{"formula": "Na2CePuS4", "sg": "P2/m", "xc": "DFT (r2SCAN)", "formation energy per atom [eV atom⁻¹]": -2.0}
{"formula": "Sr2Ag2AsPO8", "sg": "Amm2", "xc": "DFT (r2SCAN)", "formation energy per atom [eV atom⁻¹]": -2.1}
{"formula": "Y6ZnSi2", "sg": "Immm", "xc": "DFT (r2SCAN)", "formation energy per atom [eV atom⁻¹]": -0.5}
{"formula": "Fe5Co4Al", "sg": "P4/mmm", "xc": "DFT (r2SCAN)", "formation energy per atom [eV atom⁻¹]": -0.2}
{"formula": "V4NiAuC2", "sg": "P-6m2", "xc": "DFT (r2SCAN)", "formation energy per atom [eV atom⁻¹]": -0.4}
{"formula": "LiAgIn2Se4", "sg": "I-4", "xc": "MACE-MPA-0+D3(BJ) (machine-learned potential)", "formation energy per atom [eV atom⁻¹]": -0.6}
{"formula": "LaPdSn", "sg": "Pnma", "xc": "DFT (r2SCAN)", "formation energy per atom [eV atom⁻¹]": -1.0}
{"formula": "HfTi2AlN", "sg": "Cmcm", "xc": "DFT (PBEsol)", "formation energy per atom [eV atom⁻¹]": -1.1}
{"formula": "Cs2HgPtBr6", "sg": "I4/mmm", "xc": "r2SCAN+rVV10", "formation energy per atom [eV atom⁻¹]": -1.1}
{"formula": "Zr3O3N2", "sg": "Cm", "xc": "DFT (r2SCAN)", "formation energy per atom [eV atom⁻¹]": -2.9}
{"formula": "TiRu6Al5", "sg": "Cmmm", "xc": "DFT (r2SCAN)", "formation energy per atom [eV atom⁻¹]": -0.8}
{"formula": "C11H6F5NO2", "sg": "P-1", "xc": "r2SCAN+rVV10", "formation energy per atom [eV atom⁻¹]": -0.6}
{"formula": "ScYPt2", "sg": "P4/mmm", "xc": "OFR2", "formation energy per atom [eV atom⁻¹]": -1.2}
{"formula": "Ni5Pd", "sg": "Cmmm", "xc": "DFT (r2SCAN)", "formation energy per atom [eV atom⁻¹]": 0.0}
{"formula": "Tl2SrNpF8", "sg": "Pmmm", "xc": "r2SCAN+U", "formation energy per atom [eV atom⁻¹]": -3.4}
{"formula": "HfAg2Zn3", "sg": "P4/mmm", "xc": "DFT (r2SCAN)", "formation energy per atom [eV atom⁻¹]": -0.1}